Computed values

HSE06 gives F replacing O (FO) in Al2MgO4 glass (mean value for the sites sampled) (remark: this method missed its lab check; a learned potential made the glass; only 1 of 6 sites gave a value) an Et − EV, vertical transition -1 → 0 of 2.61 eV and a vertical charge transition level below the CBM, charge -1 to 0 of 2.73 eV. HSE06 gives a missing O atom (VO) in Y2O3 glass (mean value for the sites sampled) (remark: this method missed its lab check; a learned potential made the glass; only 2 of 6 sites gave a value) an Et − EV, vertical transition -1 → -2 of 5.66 eV and a vertical charge transition level below the CBM, charge -1 to -2 of -0.53 eV. HSE06 gives Co replacing Ta (CoTa) in Ta2O5 glass (mean value for the sites sampled) (remark: this method missed its lab check; a learned potential made the glass; only 3 of 6 sites gave a value) an Et − EV, vertical transition -1 → 0 of 0.17 eV, a vertical charge transition level below the CBM, charge -1 to 0 of 4.77 eV, an Et − EV, vertical transition -2 → -1 of 0.32 eV and a vertical charge transition level below the CBM, charge -2 to -1 of 4.59 eV. HSE06 gives Ge replacing Al (GeAl) in Al2HfO5 glass (mean value for the sites sampled) (remark: this method missed its lab check; a learned potential made the glass; only 1 of 6 sites gave a value) an Et − EV, vertical transition +1 → 0 of 5.95 eV and a vertical charge transition level below the CBM, charge +1 to 0 of -0.06 eV.